Simulation summary

According to r²SCAN+rVV10 with HSE06 band edges, ScNiSb(110) contacted by LaTe(100) (remark: this method failed a lab check: a barrier's change between two metals on one substrate) has an electron barrier of 0.23 eV and a hole barrier of 0.13 eV.